Formula & Space group & Functional & Result \\
\hline
trigonal Al2GaPAs2 & P3m1 & TPSS & unit cell volume (Z = 1) 134.1 Å³ \\
tetragonal Ga2YLaO6 & I-42m & DFT (PBE) & unit cell volume 235.9 Å³; number of formula units Z 2 \\
K2SrZn2Se3S & P-1 & HSE06 hybrid DFT & unit cell volume (Z = 2) 504.9 Å³ \\
orthorhombic ordered Sn0.25Ge0.25Si0.5O2 & Pmmm & DFT (PBE) & unit cell volume 115.9 Å³; number of atoms in the cell 12; volume per atom 9.658 Å³ \\
orthorhombic ordered Rb0.75Na0.25HPo & Imm2 & r2SCAN meta-GGA & unit cell volume (24 atoms) 777.0 Å³ \\
orthorhombic Hf3N4 & Cmcm & HSE06 hybrid DFT & unit cell volume (28 atoms) 332.1 Å³; volume per atom 11.86 Å³ \\
cubic Ti4SiC3 & Pm-3m & HSE06 hybrid DFT & unit cell volume 91.86 Å³; number of atoms in the cell 8 \\
GaAlN2 & P3m1 & DFT (PBEsol) & unit cell volume 131.0 Å³; number of formula units Z 3; volume per atom 10.91 Å³ \\
Mg3Ir2Si3 & Pnma & r2SCAN meta-GGA & unit cell volume 544.0 Å³; number of atoms in the cell 32 \\
monoclinic Sn4S5Se3 & Pm & MACE-MPA-0+D3(BJ) (machine-learned potential) & unit cell volume 281.2 Å³; number of formula units Z 1 \\
orthorhombic ordered Mg0.75Zn0.25Te & Pmn2_1 & r2SCAN meta-GGA & unit cell volume (16 atoms) 519.8 Å³ \\
SrIrGe2 & R-3m & r2SCAN meta-GGA & unit cell volume (hexagonal axes, Z = 3) 254.6 Å³; volume per atom 21.22 Å³ \\
monoclinic GaScY2N4 & C2 & DFT (PBEsol) & unit cell volume 401.7 Å³; number of formula units Z 4 \\
triclinic CoSr2SbO6 & P-1 & DFT (PBE) & unit cell volume 128.9 Å³; number of atoms in the cell 10 \\
inverse spinel Al2NiO4 & Imma & r2SCAN meta-GGA & unit cell volume (28 atoms) 259.3 Å³; volume per atom 9.260 Å³ \\
orthorhombic Ca3SiS & Imma & r2SCAN meta-GGA & unit cell volume (20 atoms) 567.0 Å³; volume per atom 28.35 Å³ \\